Simulation summary

DFT (r2SCAN) gives CuAcP (space group P6₃/mmc, No. 194) a bulk modulus of 92 GPa.

DFT (r2SCAN) gives IrZrB (space group Pmma, No. 51) a bulk modulus of 250 GPa.

DFT (r2SCAN) predicts that Nb₄C₃ (space group R3̄m, No. 166) has a bulk modulus of 268 GPa.

DFT (PBEsol) predicts that ZrHfN₂ (space group P4/nmm, No. 129) has a bulk modulus of 276 GPa.

DFT (r2SCAN) gives NbTa (space group Pm-3m) a bulk modulus of 189 GPa.

PET-OMAD-S (machine-learned potential) predicts that SrSi (space group Cmcm) has a bulk modulus of 43 GPa.

DFT (r2SCAN) predicts that TiWN (space group Pmn2₁, No. 31) has a bulk modulus of 286 GPa.

DFT (r2SCAN) predicts that B2 YRh (space group Pm-3m) has a bulk modulus of 117 GPa.